* Nb2O10TiU in Fddd, temperature: 300, mass of: U, mass: 93.0: Boltzmann equation in the hybrid HSE06, with U's mass set to 93 mean lattice thermal conductivity at 300 K by the Boltzmann equation in HSE06, with one element's mass changed 3.70 W/(m K), lattice thermal conductivity in its best direction at 300 K by the Boltzmann equation in HSE06, with one element's mass changed 4.14 W/(m K), lattice thermal conductivity in its worst direction at 300 K by the Boltzmann equation in HSE06, with one element's mass changed 3.06 W/(m K), ratio of the best direction's lattice thermal conductivity to the worst's at 300 K by the Boltzmann equation in HSE06, with one element's mass changed 1.35, mean lattice thermal conductivity with one isotope of each element at 300 K by the Boltzmann equation in HSE06, with one element's mass changed 3.70 W/(m K), mean width of the phonons, as a share of their frequency, at 300 K by the Boltzmann equation in HSE06, with one element's mass changed 3.06 %
* Li2BaGa2O2N2 in P42/m, temperature: 300, mass of: Li, mass: 23.0: Boltzmann equation in the hybrid HSE06, with Li's mass set to 23 mean lattice thermal conductivity at 300 K by the Boltzmann equation in HSE06, with one element's mass changed 4.25 W/(m K), lattice thermal conductivity in its best direction at 300 K by the Boltzmann equation in HSE06, with one element's mass changed 7.03 W/(m K), lattice thermal conductivity in its worst direction at 300 K by the Boltzmann equation in HSE06, with one element's mass changed 2.87 W/(m K), ratio of the best direction's lattice thermal conductivity to the worst's at 300 K by the Boltzmann equation in HSE06, with one element's mass changed 2.45, mean lattice thermal conductivity with one isotope of each element at 300 K by the Boltzmann equation in HSE06, with one element's mass changed 4.36 W/(m K), mean width of the phonons, as a share of their frequency, at 300 K by the Boltzmann equation in HSE06, with one element's mass changed 2.00 %